Calculated properties

[DFT-r2SCAN] half-Heusler TaRhSn: λ (r2SCAN, 0.1 holes/atom) = 0.69, logarithmic average phonon frequency ω_log at 0.1 holes per atom in r2SCAN = 14.5 meV, superconducting critical temperature T_c at a hole doping of 0.1 per atom (anisotropic theory, r2SCAN) = 5.7 K, SC transition temperature (r2SCAN, hole-doped, 0.1 h⁺/atom) = 5.3 K